PuO2(IO3)2 [P21/c] / r²SCAN+rVV10 / shortest Pu–O distance: 1.75 angstrom / shortest I–O distance: 1.80 angstrom
Mn(BF4)2 [Pnma] / r²SCAN+U / shortest B–F distance: 1.36 angstrom / shortest Mn–F distance: 2.13 angstrom
AgAu7Zn2 [I4/mmm] / r2SCAN / shortest Au–Zn distance: 2.65 angstrom / shortest Ag–Au distance: 2.80 angstrom
MgNi7B3 [I41/amd] / r2SCAN / dNN(B–B): 1.81 angstrom / shortest Ni–B distance: 1.98 angstrom / shortest Mg–Ni distance: 2.50 angstrom
Ba5AgIn4 [P4/mmm] / r2SCAN / shortest Ba–Ag distance: 3.62 angstrom / shortest Ba–In distance: 3.64 angstrom
NiSe2 [C2/m] / r2SCAN / shortest Ni–Se distance: 2.39 angstrom / dNN(Se–Se): 2.45 angstrom
Ti4GeSi [P4/mcc] / r2SCAN / dNN(Ge–Ge): 2.50 angstrom / dNN(Si–Si): 2.50 angstrom / shortest Ti–Si distance: 2.63 angstrom
CaLaNi6Pd2B2 [P6/mmm] / r2SCAN / shortest Ni–B distance: 2.00 angstrom / shortest Ni–Pd distance: 2.65 angstrom / shortest Ca–Ni distance: 2.89 angstrom / shortest La–Pd distance: 2.96 angstrom
CsPdF6 [R-3m] / r2SCAN / shortest Pd–F distance: 1.88 angstrom / shortest Cs–F distance: 3.06 angstrom
C13H10ClFO3S2 [P-1] / r²SCAN+rVV10 / shortest C–H distance: 1.08 angstrom / shortest C–O distance: 1.21 angstrom / shortest C–F distance: 1.34 angstrom / dNN(C–C): 1.37 angstrom / shortest C–Cl distance: 1.72 angstrom / shortest C–S distance: 1.72 angstrom
CaScGe2 [Amm2] / r2SCAN / dNN(Ge–Ge): 2.58 angstrom / shortest Ca–Ge distance: 2.88 angstrom / shortest Sc–Ge distance: 2.91 angstrom
Sc2ZrO [P63/mmc] / r2SCAN / shortest Sc–O distance: 2.25 angstrom / dNN(Zr–Zr): 3.18 angstrom
Y4P3Te [P63/mmc] / r2SCAN / shortest Y–P distance: 2.76 angstrom / shortest Y–Te distance: 3.15 angstrom
Zr2Ir3Al9 [Cmcm] / r2SCAN / shortest Ir–Al distance: 2.48 angstrom / shortest Zr–Al distance: 2.97 angstrom
Tl4Cu3F10 [I4/mmm] / r²SCAN+U / shortest Cu–F distance: 1.89 angstrom / shortest Tl–F distance: 2.84 angstrom
BaMgNiF7 [P21/c] / r²SCAN+U / shortest Ni–F distance: 1.76 angstrom / shortest Mg–F distance: 1.89 angstrom / shortest Ba–F distance: 2.58 angstrom